Computed values

When BaCaSiO4 (P2_12_12_1, #19) is calculated with r2SCAN+U ΔSCF, scaled to measurement, the estimated energy of Ce³⁺'s lowest 4f-5d absorption is 3.40 eV.

When Li2BaSiS4 (I-42m, #121) is calculated with r2SCAN+U ΔSCF, scaled to measurement, the estimated energy of Ce³⁺'s lowest 4f-5d absorption is 3.23 eV.